First-principles data

Crystal	Symmetry	System	Method	Result
AgPSe4	P-1	-	r2SCAN+rVV10	stiffness coefficient c11 29.3 GPa; stiffness coefficient c12 12.4 GPa; stiffness coefficient c13 14.6 GPa; stiffness coefficient c22 24.6 GPa; stiffness coefficient c23 14.1 GPa; stiffness coefficient c33 24.6 GPa
Ba2CaO6W	I4/m	potassium on the barium site (KBa), growth conditions giving the lowest defect formation energy	r2SCAN with HSE06 band edges	defect formation energy ΔH_D,q (q = +1, E_F = E_V) 0.69 eV; defect formation energy ΔH_D,q (q = 0, E_F = E_V) 1.13 eV; defect formation energy ΔH_D,q (q = -1, E_F = E_V) 2.09 eV